Calculated properties

Compound	Space group	Functional	Result
Al7Cu16Ho6	Fm-3m	DFT-r2SCAN	plasma frequency ωp 2.26 eV; Fermi-surface rms average of vF 2.69 ×10⁵ m/s; resistivity–mean free path product (ρλ) 28.4 ×10⁻¹⁶ Ω m²
Ag2CuPt5	I4/mmm	DFT-r2SCAN	plasma frequency ωp 4.53 eV; Fermi-surface rms average of vF 3.73 ×10⁵ m/s; resistivity–mean free path product (ρλ) 12.4 ×10⁻¹⁶ Ω m²; ωp,min 3.05 eV; maximum Drude plasma frequency 5.11 eV; ρ0λ along the best axis 9.58 ×10⁻¹⁶ Ω m²
Ru2GdGe2	I4/mmm	DFT-r2SCAN	plasma frequency ωp 4.39 eV; Fermi-surface rms average of vF 5.31 ×10⁵ m/s; resistivity–mean free path product (ρλ) 14.3 ×10⁻¹⁶ Ω m²; ωp,min 3.72 eV; maximum Drude plasma frequency 5.49 eV; ρ0λ along the best axis 9.57 ×10⁻¹⁶ Ω m²
Mo2B3	Cmcm	DFT-r2SCAN	plasma frequency ωp 5.68 eV; Fermi-surface rms average of vF 5.44 ×10⁵ m/s; resistivity–mean free path product (ρλ) 8.84 ×10⁻¹⁶ Ω m²; ωp,min 3.96 eV; maximum Drude plasma frequency 6.71 eV; ρ0λ along the best axis 6.56 ×10⁻¹⁶ Ω m²
AuSc	Pm-3m	DFT-r2SCAN	plasma frequency ωp 5.90 eV; Fermi-surface rms average of vF 6.67 ×10⁵ m/s; resistivity–mean free path product (ρλ) 9.70 ×10⁻¹⁶ Ω m²
Pt3Ir3Hf2	Pmmm	DFT-r2SCAN	plasma frequency ωp 4.86 eV; Fermi-surface rms average of vF 5.34 ×10⁵ m/s; resistivity–mean free path product (ρλ) 12.0 ×10⁻¹⁶ Ω m²; ωp,min 4.29 eV; maximum Drude plasma frequency 5.31 eV; ρ0λ along the best axis 10.0 ×10⁻¹⁶ Ω m²
SnPt2Sr2	C2/c	DFT-r2SCAN	plasma frequency ωp 2.86 eV; Fermi-surface rms average of vF 3.90 ×10⁵ m/s; resistivity–mean free path product (ρλ) 25.1 ×10⁻¹⁶ Ω m²; ωp,min 2.25 eV; maximum Drude plasma frequency 3.79 eV; ρ0λ along the best axis 15.7 ×10⁻¹⁶ Ω m²
InCuNi2	Pmmn	DFT-r2SCAN	plasma frequency ωp 5.46 eV; Fermi-surface rms average of vF 5.79 ×10⁵ m/s; resistivity–mean free path product (ρλ) 9.86 ×10⁻¹⁶ Ω m²; ωp,min 4.83 eV; maximum Drude plasma frequency 5.89 eV; ρ0λ along the best axis 8.14 ×10⁻¹⁶ Ω m²